DFT results

When LaMgSi in C2/m is calculated with DFT (r2SCAN), the interband ε2 (0.5 eV) is 39, the interband ε2 (0.75 eV) is 30, the interband ε2 (1 eV) is 25, the interband ε2 (1.25 eV) is 24, the interband ε2 (1.5 eV) is 21 and the interband ε2 (2 eV) is 20. When Sb8 Se9 in R-3m is calculated with r²SCAN+rVV10, the interband ε2 (3 eV) is 26 and the interband ε2 (5 eV) is 4.2. We ran r²SCAN+rVV10 on La3 N1 Si1 in P4/mbm and found that its interband ε2 (3 eV) is 12 and its interband ε2 (5 eV) is 6.8. When Rh2IrPt in P4/mmm is calculated with DFT (r2SCAN), the interband ε2 (0.5 eV) is 264, the interband ε2 (0.75 eV) is 133, the interband ε2 (1 eV) is 72, the interband ε2 (1.25 eV) is 49, the interband ε2 (1.5 eV) is 42 and the interband ε2 (2 eV) is 30. We ran DFT (r2SCAN) on SrAuAl4Ge2 (strontium gold aluminum germanide) in R-3m and found that its interband ε2 (3 eV) is 17 and its interband ε2 (5 eV) is 7.4. We ran DFT (r2SCAN) on ZrMnGa intermetallic in Imma and found that its interband ε2 (3 eV) is 13 and its interband ε2 (5 eV) is 9.6. We ran DFT (r2SCAN) on ScRuB2 (scandium ruthenium boride) in Pnma and found that its interband ε2 (0.5 eV) is 53, its interband ε2 (0.75 eV) is 24, its interband ε2 (1 eV) is 16, its interband ε2 (1.25 eV) is 22, its interband ε2 (1.5 eV) is 27 and its interband ε2 (2 eV) is 22. When AcPt3Zn2 in P6/mmm is calculated with DFT (r2SCAN), the interband ε2 (0.5 eV) is 62, the interband ε2 (0.75 eV) is 46, the interband ε2 (1 eV) is 40, the interband ε2 (1.25 eV) is 23, the interband ε2 (1.5 eV) is 18 and the interband ε2 (2 eV) is 16. When B2 N2 Ni1 Rh1 Y2 in P-4m2 is calculated with DFT (r2SCAN), the interband ε2 (3 eV) is 9.7 and the interband ε2 (5 eV) is 5.8. We ran DFT (r2SCAN) on Sr3Rh4Ge4 (strontium rhodium germanide) in Immm and found that its interband ε2 (0.5 eV) is 60, its interband ε2 (0.75 eV) is 42, its interband ε2 (1 eV) is 30, its interband ε2 (1.25 eV) is 22, its interband ε2 (1.5 eV) is 21 and its interband ε2 (2 eV) is 15. We ran DFT (r2SCAN) on Pd4Pt5Cu2 in C2/m and found that its interband ε2 (3 eV) is 12 and its interband ε2 (5 eV) is 4.6. When Mg2Al3 in R-3m is calculated with DFT (r2SCAN), the interband ε2 (0.5 eV) is 161, the interband ε2 (0.75 eV) is 124, the interband ε2 (1 eV) is 80, the interband ε2 (1.25 eV) is 46, the interband ε2 (1.5 eV) is 30 and the interband ε2 (2 eV) is 18.